Calculated properties

With PBEsol+DMFT, we obtain for NiAgCu2 (I4/mmm) an electronic heat capacity coefficient γ of 5.868 mJ/(mol K²). With PBEsol+DMFT, we obtain for the Rh5Ni4(001) surface (I4/mmm) (3.6 Å thick) an electronic heat capacity coefficient γ of 113.94 mJ/(mol K²). Calculations on CrMoP2 (P-6m2) (P-6m2 order with 12% unlike pairs) with PBEsol+DMFT yield an electronic heat capacity coefficient γ of 6.164 mJ/(mol K²). With PBEsol+DMFT, we obtain for BaSrCuO3 (C2/c) an electronic heat capacity coefficient γ of 0.744 mJ/(mol K²).